Calculated properties

Holes in Ti3O5(OH)2 (space group C2/m) was studied in HSE06 + spin-orbit coupling (remark: The holes are so heavy that they may hop rather than move in bands, which the calculation assumes), where its Seebeck coefficient α for a doping density of 1e+18/cm³ at 600 K equals 837 uV/K, its Seebeck coefficient α for a doping density of 1e+19/cm³ at 600 K equals 639 uV/K, its Seebeck coefficient α for a doping density of 1e+20/cm³ at 600 K equals 440 uV/K and its Seebeck coefficient α for a doping density of 1e+21/cm³ at 600 K equals 242 uV/K.

Within r²SCAN + spin-orbit coupling, n-type conduction in monoclinic Ag$_{2}$CdSnTe$_{3}$S (space group Cm, #8) (remark: The undoped crystal's own electrons and holes change the coefficient by 10 μV/K or more up to 10¹⁸ per cm³ at 600 K and up to 10¹⁹ at 900 K, and the second set's often at heavier doping and lower temperature too. Those values hang on the gap, and on giving electrons and holes the same relaxation time. r2SCAN usually makes a gap too narrow. HSE06 gives these bands a gap of 0.57 eV) is found to have a Seebeck coefficient α for a doping density of 1e+18/cm³ at 600 K of -151 uV/K, a Seebeck coefficient α for a doping density of 1e+19/cm³ at 600 K of -157 uV/K and a Seebeck coefficient α for a doping density of 1e+20/cm³ at 600 K of -97 uV/K.

Within r²SCAN + spin-orbit coupling, electrons in SrGa2O(BO3)2 (space group R32) is found to have a Seebeck coefficient α for a doping density of 1e+18/cm³ at 600 K of -507 uV/K, a Seebeck coefficient α for a doping density of 1e+19/cm³ at 600 K of -311 uV/K and a Seebeck coefficient α for a doping density of 1e+20/cm³ at 600 K of -134 uV/K.

Within HSE06 + spin-orbit coupling, hole transport in tetragonal Ag$_{2}$MgSnSe$_{4}$ (space group I$\bar{4}$, #82) is found to have a Seebeck coefficient α for a doping density of 1e+18/cm³ at 600 K of 611 uV/K, a Seebeck coefficient α for a doping density of 1e+19/cm³ at 600 K of 416 uV/K, a Seebeck coefficient α for a doping density of 1e+20/cm³ at 600 K of 238 uV/K and a Seebeck coefficient α for a doping density of 1e+21/cm³ at 600 K of 107 uV/K.

Within HSE06 + spin-orbit coupling, n-type conduction in tetragonal AgGaGeSe$_{4}$ (space group I$\bar{4}$, #82) is found to have a Seebeck coefficient α for a doping density of 1e+18/cm³ at 600 K of -379 uV/K, a Seebeck coefficient α for a doping density of 1e+19/cm³ at 600 K of -194 uV/K and a Seebeck coefficient α for a doping density of 1e+20/cm³ at 600 K of -91 uV/K.

N-type conduction in monoclinic AgSnAsTe$_{3}$ (space group P2$_{1}$/m, #11) was studied in r²SCAN + spin-orbit coupling (remark: The undoped crystal's own electrons and holes change the coefficient by 10 μV/K or more up to 10¹⁹ per cm³ at 600 K and up to 10²⁰ at 900 K, and the second set's often at heavier doping and lower temperature too. Those values hang on the gap, and on giving electrons and holes the same relaxation time. r2SCAN usually makes a gap too narrow. HSE06 gives these bands a gap of 0.54 eV), where its Seebeck coefficient α for a doping density of 1e+18/cm³ at 600 K equals -149 uV/K, its Seebeck coefficient α for a doping density of 1e+19/cm³ at 600 K equals -329 uV/K, its Seebeck coefficient α for a doping density of 1e+20/cm³ at 600 K equals -222 uV/K and its Seebeck coefficient α for a doping density of 1e+21/cm³ at 600 K equals -78 uV/K.

Within r²SCAN + spin-orbit coupling, hole transport in monoclinic TlHPO$_{3}$ (space group P2$_{1}$/c, #14) is found to have a Seebeck coefficient α for a doping density of 1e+18/cm³ at 600 K of 701 uV/K, a Seebeck coefficient α for a doping density of 1e+19/cm³ at 600 K of 502 uV/K, a Seebeck coefficient α for a doping density of 1e+20/cm³ at 600 K of 305 uV/K and a Seebeck coefficient α for a doping density of 1e+21/cm³ at 600 K of 119 uV/K.

Holes in BaSr2Si3O9 (space group P-1) was studied in r²SCAN + spin-orbit coupling, where its Seebeck coefficient α for a doping density of 1e+18/cm³ at 600 K equals 722 uV/K, its Seebeck coefficient α for a doping density of 1e+19/cm³ at 600 K equals 524 uV/K, its Seebeck coefficient α for a doping density of 1e+20/cm³ at 600 K equals 324 uV/K and its Seebeck coefficient α for a doping density of 1e+21/cm³ at 600 K equals 111 uV/K.

Hole transport in monoclinic CdC$_{4}$N$_{2}$H$_{4}$Cl$_{2}$ (space group C2/m, #12) was studied in r²SCAN + spin-orbit coupling, where its Seebeck coefficient α for a doping density of 1e+18/cm³ at 600 K equals 747 uV/K, its Seebeck coefficient α for a doping density of 1e+19/cm³ at 600 K equals 549 uV/K, its Seebeck coefficient α for a doping density of 1e+20/cm³ at 600 K equals 353 uV/K and its Seebeck coefficient α for a doping density of 1e+21/cm³ at 600 K equals 174 uV/K.

Within HSE06 + spin-orbit coupling, hole transport in rhombohedral AgZr$_{2}$(PO$_{4}$)$_{3}$ (silver zirconium phosphate) (space group R$\bar{3}$c, #167) is found to have a Seebeck coefficient α for a doping density of 1e+18/cm³ at 600 K of 776 uV/K, a Seebeck coefficient α for a doping density of 1e+19/cm³ at 600 K of 577 uV/K, a Seebeck coefficient α for a doping density of 1e+20/cm³ at 600 K of 380 uV/K and a Seebeck coefficient α for a doping density of 1e+21/cm³ at 600 K of 186 uV/K.

Within HSE, hole transport in rhombohedral TlHoS$_{2}$ (space group R$\bar{3}$m, #166) is found to have a Seebeck coefficient α for a doping density of 1e+18/cm³ at 600 K of 459 uV/K, a Seebeck coefficient α for a doping density of 1e+19/cm³ at 600 K of 265 uV/K and a Seebeck coefficient α for a doping density of 1e+20/cm³ at 600 K of 103 uV/K.

Within r²SCAN + spin-orbit coupling, hole transport in tetragonal Cs$_{3}$ZnCl$_{5}$ (space group I4/mcm, #140) (remark: The holes are so heavy that they may hop rather than move in bands, which the calculation assumes) is found to have a Seebeck coefficient α for a doping density of 1e+18/cm³ at 600 K of 803 uV/K, a Seebeck coefficient α for a doping density of 1e+19/cm³ at 600 K of 604 uV/K, a Seebeck coefficient α for a doping density of 1e+20/cm³ at 600 K of 405 uV/K and a Seebeck coefficient α for a doping density of 1e+21/cm³ at 600 K of 204 uV/K.

Hole transport in monoclinic CuGaTeSe (space group Cc, #9) was studied in HSE06 + spin-orbit coupling, where its Seebeck coefficient α for a doping density of 1e+18/cm³ at 600 K equals 559 uV/K, its Seebeck coefficient α for a doping density of 1e+19/cm³ at 600 K equals 365 uV/K, its Seebeck coefficient α for a doping density of 1e+20/cm³ at 600 K equals 191 uV/K and its Seebeck coefficient α for a doping density of 1e+21/cm³ at 600 K equals 78 uV/K.

Within HSE06 + spin-orbit coupling, hole transport in orthorhombic KCuS (space group Pnma, #62) is found to have a Seebeck coefficient α for a doping density of 1e+18/cm³ at 600 K of 732 uV/K, a Seebeck coefficient α for a doping density of 1e+19/cm³ at 600 K of 533 uV/K, a Seebeck coefficient α for a doping density of 1e+20/cm³ at 600 K of 334 uV/K and a Seebeck coefficient α for a doping density of 1e+21/cm³ at 600 K of 126 uV/K.

Within HSE06 + spin-orbit coupling, electrons in CsSb2S4 (space group P-1) is found to have a Seebeck coefficient α for a doping density of 1e+18/cm³ at 600 K of -566 uV/K, a Seebeck coefficient α for a doping density of 1e+19/cm³ at 600 K of -368 uV/K, a Seebeck coefficient α for a doping density of 1e+20/cm³ at 600 K of -180 uV/K and a Seebeck coefficient α for a doping density of 1e+21/cm³ at 600 K of -42 uV/K.

Hole transport in orthorhombic Sr$_{2}$SnTe$_{3}$ (space group Immm, #71) was studied in r²SCAN + spin-orbit coupling (remark: The undoped crystal's own electrons and holes change the coefficient by 10 μV/K or more up to 10¹⁸ per cm³ at 900 K, and the second set's often at heavier doping and lower temperature too. Those values hang on the gap, and on giving electrons and holes the same relaxation time. r2SCAN usually makes a gap too narrow. HSE06 gives these bands a gap of 1.56 eV), where its Seebeck coefficient α for a doping density of 1e+18/cm³ at 600 K equals 678 uV/K, its Seebeck coefficient α for a doping density of 1e+19/cm³ at 600 K equals 480 uV/K, its Seebeck coefficient α for a doping density of 1e+20/cm³ at 600 K equals 281 uV/K and its Seebeck coefficient α for a doping density of 1e+21/cm³ at 600 K equals 75 uV/K.

Within r²SCAN + spin-orbit coupling, electrons in rock-salt SnTe (space group Fm-3m) (remark: The undoped crystal's own electrons and holes change the coefficient by 10 μV/K or more up to 10¹⁸ per cm³ at 300 K, up to 10¹⁹ at 600 K and up to 10²⁰ at 900 K, and the second set's often at heavier doping and lower temperature too. Those values, of which some even have their sign reversed, hang on the gap, and on giving electrons and holes the same relaxation time. r2SCAN usually makes a gap too narrow. HSE06 gives these bands a gap of 0.06 eV) is found to have a Seebeck coefficient α for a doping density of 1e+18/cm³ at 600 K of 56 uV/K, a Seebeck coefficient α for a doping density of 1e+19/cm³ at 600 K of -120 uV/K, a Seebeck coefficient α for a doping density of 1e+20/cm³ at 600 K of -228 uV/K and a Seebeck coefficient α for a doping density of 1e+21/cm³ at 600 K of -121 uV/K.

Within r²SCAN + spin-orbit coupling, electrons in Sn4SeS3 (space group Pm) (remark: The undoped crystal's own electrons and holes change the coefficient by 10 μV/K or more up to 10¹⁸ per cm³ at 900 K, and the second set's often at heavier doping and lower temperature too. Those values hang on the gap, and on giving electrons and holes the same relaxation time. r2SCAN usually makes a gap too narrow. HSE06 gives these bands a gap of 0.99 eV) is found to have a Seebeck coefficient α for a doping density of 1e+18/cm³ at 600 K of -504 uV/K, a Seebeck coefficient α for a doping density of 1e+19/cm³ at 600 K of -311 uV/K, a Seebeck coefficient α for a doping density of 1e+20/cm³ at 600 K of -159 uV/K and a Seebeck coefficient α for a doping density of 1e+21/cm³ at 600 K of -82 uV/K.

Within r²SCAN + spin-orbit coupling, electrons in Sr2Pd3O8 (space group R-3m) (remark: The undoped crystal's own electrons and holes change the coefficient by 10 μV/K or more up to 10¹⁸ per cm³ at 600 K and up to 10¹⁹ at 900 K, and the second set's often at heavier doping and lower temperature too. Those values hang on the gap, and on giving electrons and holes the same relaxation time. r2SCAN usually makes a gap too narrow. HSE06 gives these bands a gap of 2.35 eV) is found to have a Seebeck coefficient α for a doping density of 1e+18/cm³ at 600 K of -684 uV/K, a Seebeck coefficient α for a doping density of 1e+19/cm³ at 600 K of -568 uV/K, a Seebeck coefficient α for a doping density of 1e+20/cm³ at 600 K of -371 uV/K and a Seebeck coefficient α for a doping density of 1e+21/cm³ at 600 K of -170 uV/K.

Within r²SCAN + spin-orbit coupling, n-type conduction in wurtz-kesterite Ag$_{2}$CdSnS$_{4}$ is found to have a Seebeck coefficient α for a doping density of 1e+18/cm³ at 600 K of -344 uV/K, a Seebeck coefficient α for a doping density of 1e+19/cm³ at 600 K of -164 uV/K and a Seebeck coefficient α for a doping density of 1e+20/cm³ at 600 K of -54 uV/K.

Hole transport in orthorhombic Mg$_{2}$CdTeSe$_{2}$ (space group Cmc2$_{1}$, #36) was studied in HSE06 + spin-orbit coupling, where its Seebeck coefficient α for a doping density of 1e+18/cm³ at 600 K equals 673 uV/K, its Seebeck coefficient α for a doping density of 1e+19/cm³ at 600 K equals 475 uV/K, its Seebeck coefficient α for a doping density of 1e+20/cm³ at 600 K equals 282 uV/K and its Seebeck coefficient α for a doping density of 1e+21/cm³ at 600 K equals 114 uV/K.

Within HSE06 + spin-orbit coupling, hole transport in tetragonal Ba$_{5}$OSe$_{4}$ (space group I4, #79) is found to have a Seebeck coefficient α for a doping density of 1e+18/cm³ at 600 K of 666 uV/K, a Seebeck coefficient α for a doping density of 1e+19/cm³ at 600 K of 469 uV/K, a Seebeck coefficient α for a doping density of 1e+20/cm³ at 600 K of 280 uV/K and a Seebeck coefficient α for a doping density of 1e+21/cm³ at 600 K of 121 uV/K.

Within r²SCAN + spin-orbit coupling, hole transport in monoclinic KSbO$_{2}$ (space group C2/c, #15) is found to have a Seebeck coefficient α for a doping density of 1e+18/cm³ at 600 K of 757 uV/K, a Seebeck coefficient α for a doping density of 1e+19/cm³ at 600 K of 559 uV/K, a Seebeck coefficient α for a doping density of 1e+20/cm³ at 600 K of 361 uV/K and a Seebeck coefficient α for a doping density of 1e+21/cm³ at 600 K of 170 uV/K.

Holes in Ag2HgGeSeS3 (space group Cm) was studied in r²SCAN + spin-orbit coupling (remark: The undoped crystal's own electrons and holes change the coefficient by 10 μV/K or more up to 10¹⁹ per cm³ at 600 K and up to 10²⁰ at 900 K, and the second set's often at heavier doping and lower temperature too. Those values, of which some even have their sign reversed, hang on the gap, and on giving electrons and holes the same relaxation time. r2SCAN usually makes a gap too narrow. HSE06 gives these bands a gap of 1.04 eV), where its Seebeck coefficient α for a doping density of 1e+18/cm³ at 600 K equals 11 uV/K, its Seebeck coefficient α for a doping density of 1e+19/cm³ at 600 K equals 493 uV/K, its Seebeck coefficient α for a doping density of 1e+20/cm³ at 600 K equals 322 uV/K and its Seebeck coefficient α for a doping density of 1e+21/cm³ at 600 K equals 139 uV/K.

Within r²SCAN + spin-orbit coupling, n-type conduction in hexagonal Ca$_{3}$(BO$_{3}$)P (space group P6$_{3}$/mmc, #194) is found to have a Seebeck coefficient α for a doping density of 1e+18/cm³ at 600 K of -716 uV/K, a Seebeck coefficient α for a doping density of 1e+19/cm³ at 600 K of -518 uV/K, a Seebeck coefficient α for a doping density of 1e+20/cm³ at 600 K of -323 uV/K and a Seebeck coefficient α for a doping density of 1e+21/cm³ at 600 K of -149 uV/K.

Within HSE06 + spin-orbit coupling, n-type conduction in orthorhombic BaCu$_{2}$S$_{2}$ (space group Pnma, #62) is found to have a Seebeck coefficient α for a doping density of 1e+18/cm³ at 600 K of -613 uV/K, a Seebeck coefficient α for a doping density of 1e+19/cm³ at 600 K of -415 uV/K, a Seebeck coefficient α for a doping density of 1e+20/cm³ at 600 K of -221 uV/K and a Seebeck coefficient α for a doping density of 1e+21/cm³ at 600 K of -61 uV/K.

Within r²SCAN + spin-orbit coupling, hole transport in tetragonal ordered ZnGe$_{0.5}$Si$_{0.5}$As$_{2}$ (space group I$\bar{4}$, #82) (remark: The undoped crystal's own electrons and holes change the coefficient by 10 μV/K or more up to 10¹⁸ per cm³ at 900 K, and the second set's often at heavier doping and lower temperature too. Those values hang on the gap, and on giving electrons and holes the same relaxation time. r2SCAN usually makes a gap too narrow. HSE06 gives these bands a gap of 1.34 eV) is found to have a Seebeck coefficient α for a doping density of 1e+18/cm³ at 600 K of 560 uV/K, a Seebeck coefficient α for a doping density of 1e+19/cm³ at 600 K of 365 uV/K, a Seebeck coefficient α for a doping density of 1e+20/cm³ at 600 K of 193 uV/K and a Seebeck coefficient α for a doping density of 1e+21/cm³ at 600 K of 79 uV/K.

Hole transport in L12 ZrPt$_{3}$ (space group Pm$\bar{3}$m, #221) was studied in HSE06 + spin-orbit coupling, where its Seebeck coefficient α for a doping density of 1e+18/cm³ at 600 K equals -6 uV/K, its Seebeck coefficient α for a doping density of 1e+19/cm³ at 600 K equals -6 uV/K, its Seebeck coefficient α for a doping density of 1e+20/cm³ at 600 K equals -4 uV/K and its Seebeck coefficient α for a doping density of 1e+21/cm³ at 600 K equals 6 uV/K.

N-type conduction in rhombohedral CdSe (cadmium(II) selenide) (space group R3m, #160) was studied in r²SCAN + spin-orbit coupling, where its Seebeck coefficient α for a doping density of 1e+18/cm³ at 600 K equals -296 uV/K and its Seebeck coefficient α for a doping density of 1e+19/cm³ at 600 K equals -127 uV/K.

Within r²SCAN + spin-orbit coupling, n-type conduction in triclinic LiAl(PO$_{4}$)(OH) (space group P$\bar{1}$, #2) is found to have a Seebeck coefficient α for a doping density of 1e+18/cm³ at 600 K of -498 uV/K, a Seebeck coefficient α for a doping density of 1e+19/cm³ at 600 K of -302 uV/K and a Seebeck coefficient α for a doping density of 1e+20/cm³ at 600 K of -127 uV/K.

Within r²SCAN + spin-orbit coupling, n-type conduction in orthorhombic Ru$_{2}$Si$_{3}$ (diruthenium trisilicide) (space group Pbcn, #60) (remark: The undoped crystal's own electrons and holes change the coefficient by 10 μV/K or more up to 10¹⁸ per cm³ at 600 K and up to 10¹⁹ at 900 K, and the second set's often at heavier doping and lower temperature too. Those values, of which some even have their sign reversed, hang on the gap, and on giving electrons and holes the same relaxation time. HSE06 gives these bands a gap of 1.08 eV) is found to have a Seebeck coefficient α for a doping density of 1e+18/cm³ at 600 K of -610 uV/K, a Seebeck coefficient α for a doping density of 1e+19/cm³ at 600 K of -452 uV/K, a Seebeck coefficient α for a doping density of 1e+20/cm³ at 600 K of -257 uV/K and a Seebeck coefficient α for a doping density of 1e+21/cm³ at 600 K of -82 uV/K.

N-type conduction in cubic Cs$_{2}$RbBiF$_{6}$ (space group Fm$\bar{3}$m, #225) was studied in HSE06 + spin-orbit coupling (remark: The electrons are so heavy that they may hop rather than move in bands, which the calculation assumes), where its Seebeck coefficient α for a doping density of 1e+18/cm³ at 600 K equals -793 uV/K, its Seebeck coefficient α for a doping density of 1e+19/cm³ at 600 K equals -594 uV/K, its Seebeck coefficient α for a doping density of 1e+20/cm³ at 600 K equals -395 uV/K and its Seebeck coefficient α for a doping density of 1e+21/cm³ at 600 K equals -187 uV/K.